Simulation summary

1. VCrNi14 intermetallic in No. 123: DFT-r2SCAN average volume of vanadium atoms by Bader partitioning 9.0 Å3, average volume of chromium atoms by Bader partitioning 9.5 Å3, average volume of nickel atoms by Bader partitioning 10.9 Å3
2. Pb/GaAs(100) Schottky junction: r2SCAN with HSE06 band edges (remark: this method failed a lab check: a barrier's change between two contacts on one III–V crystal; this method failed a lab check: a barrier's change between two nitrides or other such compounds on Si or Ge) n-type SBH 1.01 eV, p-type SBH 0.21 eV; vs expt.: Pb on GaAs: Schottky barrier for electrons 0.8 eV (single crystal, (100) face, n-type, I-V), Schottky barrier for holes 0.52 eV (p-type, I-V)
3. Sr2C2I in No. 2: r2SCAN+rVV10 plasma energy ħω_p 1.87 eV, Fermi-surface rms average of vF 3.83 ×10⁵ m/s, product of resistivity and mean free path 56.2 ×10⁻¹⁶ Ω m², smallest principal plasma frequency 0.95 eV, ωp,max 2.35 eV, ρλ product along the best axis 34.0 ×10⁻¹⁶ Ω m²
4. ordered CuIn0.5Ga0.5S2 in No. 82, evaluated at temperature T = 300 K: DFT-r2SCAN frequency ω at which the normalized cumulative κL of 100 nm grains reaches 50% 49 cm-1, frequency ω at which the normalized cumulative κL of 100 nm grains reaches 90% 89 cm-1
5. Ba2NiP in R3m, Sr substituting for Ba (site 2 of 2), 1 in 14: DFT-r2SCAN near-Fermi-level density of states (DOS, window half-width ≈ 0.4 eV) 0.603 states/eV per atom
6. Cu2As2Se5 in No. 12: r2SCAN+rVV10 EFG Vzz (Cu) -3.75 ×10²¹ V/m², EFG asymmetry parameter η at the Cu site 0.49, magnitude of the Cu quadrupole coupling constant 20.0 MHz, maximum copper nuclear quadrupole resonance (NQR) frequency 10.4 MHz, EFG Vzz (As) -13.9 ×10²¹ V/m², EFG asymmetry parameter η at the As site 0.11
7. P4/nmm LaOF(101) on P63/mmc Co(10-10): r2SCAN+rVV10 (remark: an idealized interface; this method failed its lab check) inverse interfacial capacitance density in the optical limit -0.9 m²/F, clamped-ion EOT penalty -0.3 angstrom
8. Cs2PbZn2S4 (cesium lead zinc sulfide) in No. 12, (001)-plane biaxial strain: +1.6%, cell clamped out of plane: revPBE0 optical absorption threshold at 10 per micron 4.379 eV, reflectance at 589 nm 15.00 %, optical constant n at 589 nm 2.264, extinction coefficient κ (λ = 589 nm) 0.000, optical constant n at 193 nm 2.221, extinction coefficient κ (λ = 193 nm) 1.553
9. Heusler Co2FeSn in Fm-3m: DFT-r2SCAN heat of formation -0.05 eV per atom
10. CuAl2-type Fe2B: HISS lowest optical-branch frequency at the BZ center (negative for an imaginary mode) -163.9 cm-1
11. Hf3Ti3NiSb2 (hafnium titanium nickel antimonide) in No. 189: DFT-r2SCAN resistivity–mean free path product along the worst axis 176 ×10⁻¹⁶ Ω m²
12. BN in No. 216, beryllium-on-boron substitution paired with a hydrogen interstitial: DFT-HSE06 (remark: shallow levels aren't counted) upper limit of the stable charge-state range 0 e, lowest stable charge state -2 e
13. LaPdP (lanthanum palladium phosphide) in No. 194, p-type transport: HSE06 with spin–orbit coupling Seebeck coefficient S at T = 900 K and doping concentration 1e+18 cm⁻³ -6 uV/K, Seebeck coefficient S at T = 900 K and doping concentration 1e+20 cm⁻³ -1 uV/K, Seebeck coefficient S at T = 900 K and doping concentration 1e+21 cm⁻³ 32 uV/K
14. Cd2SnGeP4 in I-4: HSE06 with spin–orbit coupling thermoelectric power of the undoped crystal at 900 K -481 uV/K
15. KTl2ReCl8 (potassium thallium rhenium chloride) in No. 10: r2SCAN+rVV10 dNN(Re–Cl) 2.30 angstrom, dNN(Tl–Cl) 2.86 angstrom, dNN(K–Cl) 3.17 angstrom
16. LaScSb2 (lanthanum scandium antimonide) in No. 166: r2SCAN+rVV10 antimony 5s band centre (filled states only, Fermi level at zero) -8.85 eV, Sb 5p electron count per atom (filled states) 3.9, antimony 5p band centre (filled states only, Fermi level at zero) -2.05 eV